DFT results

MnSiTe3 (R-3); r2SCAN+rVV10; distance to the convex hull 0.0 meV atom⁻¹; atomisation energy per atom 3.45 eV atom⁻¹; density of states at the Fermi energy 0.37 per eV per atom; band value of the electronic specific heat coefficient 4.40 mJ/(mol K²); ρ 5.50 g/cm3; SOC-corrected formation energy -0.288 eV atom⁻¹
Nb4P3 (Cmcm); DFT-r2SCAN; distance to the convex hull 22 meV atom⁻¹; atomisation energy per atom 6.14 eV atom⁻¹; density of states at the Fermi energy 0.44 per eV per atom; band value of the electronic specific heat coefficient 7.21 mJ/(mol K²); ρ 6.87 g/cm3
Y3CoSn3 (C2/m); DFT-r2SCAN; distance to the convex hull 56 meV atom⁻¹; atomisation energy per atom 4.51 eV atom⁻¹; density of states at the Fermi energy 0.56 per eV per atom; band value of the electronic specific heat coefficient 9.24 mJ/(mol K²); ρ 6.54 g/cm3; SOC-corrected formation energy -0.677 eV atom⁻¹
SnPdNiZr (F-43m); DFT-r2SCAN; distance to the convex hull 118 meV atom⁻¹; atomisation energy per atom 5.01 eV atom⁻¹; density of states at the Fermi energy 0.46 per eV per atom; band value of the electronic specific heat coefficient 4.32 mJ/(mol K²); ρ 9.30 g/cm3; SOC-corrected formation energy -0.584 eV atom⁻¹
MnCo2Ni9 (P4/mmm); DFT-r2SCAN; distance to the convex hull 15 meV atom⁻¹; atomisation energy per atom 4.61 eV atom⁻¹; density of states at the Fermi energy 0.99 per eV per atom; band value of the electronic specific heat coefficient 27.8 mJ/(mol K²); ρ 8.95 g/cm3
Ga2Au9Sr3 (Immm); DFT-r2SCAN; distance to the convex hull 53 meV atom⁻¹; atomisation energy per atom 3.56 eV atom⁻¹; density of states at the Fermi energy 0.34 per eV per atom; band value of the electronic specific heat coefficient 11.2 mJ/(mol K²); ρ 11.71 g/cm3; SOC-corrected formation energy -0.569 eV atom⁻¹
K3Sr2PdO6 (C2/m); DFT-r2SCAN; distance to the convex hull 66 meV atom⁻¹; atomisation energy per atom 3.97 eV atom⁻¹; density of states at the Fermi energy 0.63 per eV per atom; band value of the electronic specific heat coefficient 17.9 mJ/(mol K²); ρ 4.25 g/cm3
Mn3Cr4 (I4/mmm); DFT-r2SCAN; distance to the convex hull 25 meV atom⁻¹; atomisation energy per atom 3.35 eV atom⁻¹; density of states at the Fermi energy 0.40 per eV per atom; band value of the electronic specific heat coefficient 6.65 mJ/(mol K²); ρ 6.30 g/cm3
Pd12CoCr3 (P4/mmm); DFT-r2SCAN; distance to the convex hull 11 meV atom⁻¹; atomisation energy per atom 4.14 eV atom⁻¹; density of states at the Fermi energy 1.35 per eV per atom; band value of the electronic specific heat coefficient 50.9 mJ/(mol K²); ρ 10.59 g/cm3
Bi3Pd4SrBa2 (P-4m2); r2SCAN+rVV10; distance to the convex hull 40 meV atom⁻¹; atomisation energy per atom 3.92 eV atom⁻¹; density of states at the Fermi energy 0.46 per eV per atom; band value of the electronic specific heat coefficient 10.8 mJ/(mol K²); ρ 8.73 g/cm3; SOC-corrected formation energy -0.708 eV atom⁻¹
SnAg6Ca12 (Im-3); DFT-r2SCAN; distance to the convex hull 55 meV atom⁻¹; atomisation energy per atom 2.68 eV atom⁻¹; density of states at the Fermi energy 0.74 per eV per atom; band value of the electronic specific heat coefficient 33.1 mJ/(mol K²); ρ 3.59 g/cm3; SOC-corrected formation energy -0.283 eV atom⁻¹
Ni19Lu5B6 (P6/mmm); DFT-r2SCAN; distance to the convex hull 6 meV atom⁻¹; atomisation energy per atom 5.40 eV atom⁻¹; density of states at the Fermi energy 0.47 per eV per atom; band value of the electronic specific heat coefficient 33.0 mJ/(mol K²); ρ 9.81 g/cm3